First-principles data

Calculations on a sheet of WSeTe in Pmmn (1 ML) with rVV10 yield a surface electron affinity of 3.79 eV. With r²SCAN with HSE06 band edges, we obtain for a substitutional As impurity at the Se site in chalcopyrite AgAlSe2 (growth conditions most conducive to defect formation) a formation energy at the VBM for charge state 0 of 0.97 eV and a formation energy at the VBM for charge state -1 of 2.17 eV. With r2SCAN meta-GGA, we obtain for Y2Pt3AgGa4 in P-4m2 a 4d orbital population per Y atom (occupied states) of 1.9, a DOS-weighted average of E − EF over occupied Y 4d states of -2.55 eV, a 5d orbital population per Pt atom (occupied states) of 9.0, a DOS-weighted average of E − EF over occupied Pt 5d states of -3.67 eV, a 4d orbital population per Ag atom (occupied states) of 9.7 and a DOS-weighted average of E − EF over occupied Ag 4d states of -5.50 eV. With r2SCAN meta-GGA, we obtain for Cd3Zn3S4Se2 in P3m1 a length of lattice vector a of 4.038 Å, a c-axis length of 19.98 Å, a crystallographic density Dx of 4.826 g/cm^3 and an average nearest-neighbor distance of 2.432 Å. With r²SCAN+rVV10, we obtain for NaTlPuBr6 in P-31c an electron effective mass along [001] of 21 m₀. Calculations on C10H12CuN4O4 in P2_1/c with r²SCAN+rVV10 shifted to the HSE06 gap yield an optical absorption edge at 1 μm⁻¹ (direct transitions only) of 4.21 eV, a calculated absorption onset energy minus bandgap of 0.00 eV, an optical absorption edge at 10 μm⁻¹ (direct transitions only) of 4.21 eV, a coefficient of direct absorption for 589 nm light of 0.00 per μm and an ideal PCE at 0.5 μm absorber thickness (direct transitions only) of 0.0 %. With r2SCAN meta-GGA, we obtain for a neutral Yb-on-Hg antisite in YbHg in Pm-3m (32-atom cell) (remark: doubtful: the average over energy may be far from the value at the Fermi level itself, and can even change the other way) an electronic density of states near the Fermi level (within about 0.4 eV) of 4.955 states/eV per atom. Calculations on Fe2NiAu in P4mm with r2SCAN meta-GGA yield a formation enthalpy of 0.02 eV per atom.